crystal; space group; system; theory; result
monoclinic AgScSe2O8; C2/m; n-type conduction; HSE06 + spin-orbit coupling; "Seebeck coefficient at 600 K and a carrier concentration of 1e+18 cm⁻³ -518 uV/K; Seebeck coefficient at 600 K and a carrier concentration of 1e+19 cm⁻³ -324 uV/K; Seebeck coefficient at 600 K and a carrier concentration of 1e+20 cm⁻³ -160 uV/K; Seebeck coefficient at 600 K and a carrier concentration of 1e+21 cm⁻³ -75 uV/K"
monoclinic Sn2Mg2Sr; P2_1/m; -; r2SCAN; DOS at E_F with SOC 0.12 per eV per atom